DFT results

crystal, space group, method, result
Lu6Co2Ga, Immm, r2SCAN, conventional cell volume (Z = 4) 794.2 Å³; volume per atom 22.06 Å³
Zr2CrAg, P4mm, r2SCAN, unit cell volume 152.3 Å³; number of atoms in the cell 8
HfZr2TiO8, I-42m, MACE-MPA-0 (machine-learned potential), conventional cell volume 273.4 Å³; number of formula units Z 2
SrCu, R-3m, r²SCAN+SOC, volume of the unit cell (hexagonal axes) 373.6 Å³; number of atoms in the cell 12; volume per atom 31.14 Å³
ordered NiSb0.5As0.5, Pbcm, r2SCAN, volume of the unit cell 249.8 Å³; number of atoms in the cell 16
tetragonal scheelite bismuth orthovanadate, I4_1/a, vdW-DF2, unit cell volume (24 atoms) 331.2 Å³
ZnInGaO4, R3m, r2SCAN, cell volume V (hexagonal axes) 244.4 Å³; number of atoms in the cell 21
Li3Bi (lithium bismuthide), R3m, PBE, "volume of the unit cell (hexagonal axes, 36 atoms) 743.4 Å³; volume per atom 20.65 Å³"
In, Pm-3m, PET-OMat-S (machine-learned potential), volume of the conventional unit cell 30.34 Å³; number of atoms in the cell 1
Sr2ScO3F, P4/nmm, r2SCAN, volume of the conventional unit cell 212.1 Å³; number of atoms in the cell 14; volume per atom 15.15 Å³
HgCdO2, C2/m, r²SCAN+rVV10, unit cell volume 120.7 Å³; number of formula units Z 2
ScZr2Au3Al3, Amm2, HISS+SOC, unit cell volume (18 atoms) 328.9 Å³; volume per atom 18.27 Å³
Bi3SnO7, C222_1, r2SCAN, cell volume V (44 atoms) 644.2 Å³
Li4PdHgSn2, P-4m2, r2SCAN, unit cell volume 139.2 Å³; number of atoms in the cell 8
HfSi2C3, P6_3mc, PBE, unit cell volume 148.3 Å³; number of atoms in the cell 12; volume per atom 12.36 Å³
HgAlSCl, P3m1, MACE-MPA-0 (machine-learned potential), conventional cell volume (4 atoms) 122.0 Å³